DFT results

| Formula | Space group | Theory | Mean phonon frequency (Ho) [cm-1] | Mean phonon frequency (Cr) [cm-1] | Mean phonon frequency (O) [cm-1] |
|---|---|---|---|---|---|
| tetragonal HoCrO4 | I4122, #98 | r2SCAN+U | 131 | 405 | 426 |